DFT results

NaGeSiN3 (Cm) by HSE06+D3 → cell volume V 264.7 Å³, number of formula units Z 4
Ni4Bi7AsO24 (Cmme, orthorhombic) by r2SCAN+U → unit cell volume (144 atoms) 1755 Å³
h-BN (P63/mmc, hexagonal) by rVV10 → unit cell volume (4 atoms) 36.58 Å³
SrCuAg (Imm2) by r2SCAN → unit cell volume (Z = 4) 276.8 Å³
Zn4SSePo2 (I-42m) by r2SCAN → volume of the unit cell 415.8 Å³, number of formula units Z 2, volume per atom 25.99 Å³
PdSbO4 (Cmmm, orthorhombic) by r2SCAN → volume of the unit cell (12 atoms) 139.1 Å³
CoAsP (P21) by PBE → volume of the conventional unit cell (12 atoms) 173.7 Å³
AlCuNi (Imma, orthorhombic) by PBEsol → conventional cell volume 147.9 Å³, number of atoms in the cell 12, volume per atom 12.33 Å³
Cd4KP3 (R-3m, rhombohedral) by r2SCAN+rVV10 → volume of the unit cell (hexagonal axes) 577.4 Å³, number of formula units Z 3
AsTeCl (C2/m, monoclinic) by HSE06+D3(BJ) → cell volume 307.6 Å³, number of atoms in the cell 12
GaAl4NAs4 (I-4, tetragonal) by r2SCANh → cell volume V (20 atoms) 388.9 Å³
CdBa2HgO4 (P4/mmm, tetragonal) by SevenNet-l3i5 (machine-learned potential) → unit cell volume (8 atoms) 172.0 Å³
Zn2ZrSc (P4/mmm, tetragonal) by r2SCAN+SOC → cell volume (Z = 1) 73.45 Å³
NiCa4O5 (Immm, orthorhombic) by r2SCAN+U → cell volume 257.0 Å³, number of atoms in the cell 20
TeCl4 (C2/c, monoclinic) by LDA → cell volume 2148 Å³, number of atoms in the cell 80
PtOs3Hf9Si (P63/mmc, hexagonal) by r2SCAN → conventional cell volume 535.4 Å³, number of atoms in the cell 28, volume per atom 19.12 Å³